Simulation summary

Task: estimate the HSE result for MnPS$_3$ (P-31m, no. 162).
Answer: electronic permittivity 5.41, refractive index 2.33, birefringence 0.464, reflectance below the gap 0.159 and electronic polarisability 14.5 Å³ per formula unit

Q: What does r²SCAN give for marcasite-type OsP$_2$ (Pnnm, no. 58) (T = 600 K)?
A: The frequency below which heat is carried (50%) is 88 cm-1 and the frequency below which heat is carried (90%) is 198 cm-1.

Task: estimate the r2SCAN+rVV10 result for Ba2YScS5 (Cmc21) (at 600 K).
Answer: median speed (heat carriers along the best direction) 1.8 km/s and median lifetime (heat carriers along the best direction) 4.0 ps

Q: What does r²SCAN give for Sc$_5$Sb$_4$Se (Immm, no. 71)?
A: The field gradient Vzz (Se) is -2.03 ×10²¹ V/m² and the field gradient's asymmetry (Se) is 0.44.